Calculated properties

Crystal & Symmetry & System & Method & Specific surface energy [J/m2] \\
\hline
tantalum sulfide (Ta2S3) & P63/mmc & (0001) slab & DFT-r2SCAN & 0.04 \\
hafnium tin oxide (Hf3SnO8) & P1 & (11-1) slab & DFT-r2SCAN & 1.38 \\